compound & theory & remark & ΔEv (MoTe2 relative to PbI2) [eV] \\
\hline
2D heterostructure lead iodide/molybdenum ditelluride & r2SCAN+rVV10 with HSE06 band edges & this method failed a lab check: barrier for holes & 1.711 \\